Crystal; Space group; Method; Result
trigonal TiNb3Cu6Al2; No. 164; r2SCAN; "volume of the conventional unit cell 170.0 Å³; number of atoms in the cell 12"
monoclinic Mo2WMn6Si3; No. 12; r2SCAN; volume of the conventional unit cell (Z = 2) 285.3 Å³
cubic NdTl3; No. 221; r2SCAN; volume of the conventional unit cell (Z = 1) 110.4 Å³
BaAl2Ti2O8; P-3; HSE06; "volume of the conventional unit cell 212.8 Å³; number of formula units Z 1; volume per atom 16.37 Å³"
rhombohedral Ti2Au2C; No. 166; MACE-MPA-0 (machine-learned potential); volume of the conventional unit cell (hexagonal axes, Z = 3) 225.1 Å³
monoclinic Ba2ZnO2Br2; No. 12; r2SCAN; volume of the conventional unit cell (14 atoms) 350.7 Å³
hexagonal TaMoC2; No. 194; PBEsol; "volume of the conventional unit cell 84.00 Å³; number of atoms in the cell 8"
orthorhombic MgPb4S4Se; No. 44; LDA; "volume of the conventional unit cell 490.5 Å³; number of atoms in the cell 20"